DFT results

tetragonal Sn<sub>2</sub>ZnLu (P4/nmm) by PBEsol with spin–orbit coupling -> electron phonon coupling lambda 0.57, three lowest branches share of lambda 39 %, superconducting temperature 1.0 K, superconducting temperature anisotropic 1.1 K, superconducting temperature by McMillan's formula 1.2 K, superconducting temperature by Allen and Dynes formula 1.2 K
trigonal UBaKBr<sub>6</sub> (P-31c) by r2SCAN+U -> volume 41.8 Å³/atom
amorphous CoHfB alloy (atomic ratio Co:Hf:B = 75:7:18) by DFT-r2SCAN (remark: a learned potential made the glass) -> density 9.272 g/cm³, formation energy -0.040 eV/atom
hexagonal V<sub>2</sub>Ba<sub>3</sub>S<sub>7</sub> (P6<sub>3</sub>) by r2SCAN+rVV10 -> mean Bader charge (Ba) 1.51 e, mean Bader charge (V) 1.57 e, mean Bader charge (S) -1.10 e
triclinic Mg<sub>2</sub>Sr<sub>13</sub> (P-1) by DFT-r2SCAN -> bulk modulus 13 GPa
stannite Ag<sub>2</sub>ZnSnS<sub>4</sub>(001) with a L21 Co<sub>2</sub>FeAl(100) overlayer by r2SCAN+rVV10 (remark: this method failed a lab check: work of separation) -> work of separation 2.16 J/m²
Ir5In3 (Cmmm) by DFT-r2SCAN -> electrons per atom (filled shells, Ir 5d) 8.0, band centre from the Fermi level (filled shells, Ir 5d) -2.52 eV, electrons per atom (filled shells, In 5s) 1.0, band centre from the Fermi level (filled shells, In 5s) -6.98 eV, electrons per atom (filled shells, In 5p) 2.1, band centre from the Fermi level (filled shells, In 5p) -4.43 eV
La3LuBeS7 (P63), at 600 K by DFT-r2SCAN -> cubic forces at classical thermal displacements percent of harmonic 25, four phonon percent of heat carrying phonons scattering 9, tunnelling percent of conductivity 25
substitutional S on the As site at the Au(001)/GaAs(001) interface, 0.78·10¹⁴ at./cm² by DFT-r2SCAN (remark: an idealized interface; this method failed its lab check on Si and Ge) -> shift of the electron barrier (doped less clean) -0.15 eV
tetragonal Ga<sub>2</sub>Ni<sub>2</sub>CaB (P4/mmm) by DFT-r2SCAN -> field gradient Vzz (B) 1.92 ×10²¹ V/m², field gradient's asymmetry (B) 0.00, quadrupole coupling size (B) 1.88 MHz, highest NQR line (B) 0.942 MHz
cubic AmBa<sub>6</sub>O<sub>8</sub> (Fm-3m) by DFT-r2SCAN -> energy above hull 26 meV/atom, cohesive energy 5.32 eV/atom, density 6.14 g/cm³, formation energy with spin-orbit coupling -2.868 eV/atom
triclinic Cu<sub>6</sub>La<sub>4</sub>CaS<sub>10</sub> (P-1) by r2SCAN shifted to the HSE06 gap -> refractive index at 589 nm (at 31° from a) 2.89, refractive index at 589 nm (at 45° from b) 2.99, refractive index at 589 nm (at 46° from b) 3.03